Simulation summary

Hf3ZrN3 (I-43m)
functional: r2SCAN
unit cell volume (56 atoms): 749.3 Å³

Y2NpO6 (P42/mnm)
functional: r2SCAN+U
unit cell volume (18 atoms): 263.7 Å³
volume per atom: 14.65 Å³

EuIn2O4 (Fd-3m)
functional: r2SCAN+rVV10
unit cell volume: 833.3 Å³
number of formula units Z: 8

Bi2ZnO6 (P42/mnm)
functional: r2SCAN
unit-cell volume (Z = 2): 230.4 Å³
volume per atom: 12.80 Å³

ScRuGa (Imma)
functional: PBEsol
volume of the unit cell: 192.7 Å³
number of atoms in the cell: 12

RbNa2Bi (Pmmn)
functional: HSE06
cell volume (Z = 2): 309.8 Å³

Ba2NbO4 (I4/mmm)
functional: r2SCAN+rVV10
volume of the unit cell: 222.7 Å³
number of atoms in the cell: 14

ZrTiSe4 (P-4m2)
functional: LDA
unit cell volume: 131.4 Å³
number of formula units Z: 1
volume per atom: 21.90 Å³

HfSSe (P3m1)
functional: PET-OMat-S+D3(BJ) (machine-learned potential)
cell volume (Z = 3): 205.8 Å³

ordered PbZr0.75Ti0.25O3 (Pm)
functional: r2SCANh
volume of the conventional unit cell: 282.2 Å³
number of atoms in the cell: 20

Rb2AsBr5 (I4mm)
functional: SCAN+rVV10
unit-cell volume: 563.9 Å³
number of atoms in the cell: 16

Y3S4 (Pm-3m)
functional: r2SCAN
conventional cell volume (Z = 1): 164.9 Å³
volume per atom: 23.56 Å³

ZrNb2Si2 (P4/mbm)
functional: rVV10
conventional cell volume (Z = 2): 169.8 Å³

SrRhAs (P63/mmc)
functional: HSE12s
unit cell volume: 138.0 Å³
number of atoms in the cell: 6

ScZr2Ni2 (C2/m)
functional: r2SCAN
conventional cell volume: 360.6 Å³
number of atoms in the cell: 20

PdNiGeSi (Pmc21)
functional: OFR2
cell volume V (8 atoms): 111.4 Å³

Rb2Tl3AgO2S (Pmm2)
functional: r2SCAN
unit cell volume (Z = 1): 266.6 Å³

CsNiO2 (Cmce)
functional: r2SCAN+U
cell volume V (64 atoms): 1311 Å³

Ti4S2Se3Te3 (P3m1)
functional: LDA
conventional cell volume: 264.8 Å³
number of formula units Z: 1

CdZnS2 (R3m)
functional: PET-OMat-S (machine-learned potential)
unit cell volume (hexagonal axes, 24 atoms): 554.1 Å³

CaAl2Ge2 (C2/m)
functional: r2SCAN
volume of the unit cell (Z = 2): 215.3 Å³

In3Ga4SbAs6 (Cm)
functional: PBEsol
unit cell volume (Z = 2): 719.7 Å³

L12 Pt3Ag
functional: PBE
volume of the unit cell: 63.82 Å³
number of formula units Z: 1

Al3InN2PAs (P1)
functional: r2SCAN
volume of the conventional unit cell (Z = 1): 129.9 Å³
volume per atom: 16.23 Å³

Al5P2AsN2 (I-4m2)
functional: mBEEF
volume of the conventional unit cell: 318.4 Å³
number of atoms in the cell: 20
volume per atom: 15.92 Å³

V2ReCuAs2 (Imma)
functional: HSEsol
volume of the conventional unit cell: 330.4 Å³
number of formula units Z: 4

In3Al2As4Sb (Imm2)
functional: r2SCAN+D3(BJ)
unit-cell volume: 539.1 Å³
number of formula units Z: 2

Sc2AgGeN4 (P-6m2)
functional: PBEsol
volume of the conventional unit cell (8 atoms): 101.8 Å³

BaMg2Zn2 (Cmmm)
functional: HSE06
unit cell volume: 262.9 Å³
number of atoms in the cell: 10
volume per atom: 26.29 Å³

Pt4NiAg (P4/mmm)
functional: MACE-MPA-0 (machine-learned potential)
unit cell volume: 91.46 Å³
number of formula units Z: 1

B1 TaC
functional: rSCAN
unit cell volume: 88.65 Å³
number of atoms in the cell: 8

ordered LaI0.5Cl2.5 (Cm)
functional: r2SCAN+rVV10
conventional cell volume (16 atoms): 570.1 Å³
volume per atom: 35.63 Å³